Calculated properties

At the r2SCAN meta-GGA level, Bi3YO2S4 (Cm) (remark: doubtful: the cell and its end members may not have kept one structure) shows an energy of mixing from Bi2OS2 and Y2OS2 in the Ibam structure of 8.072 meV/atom.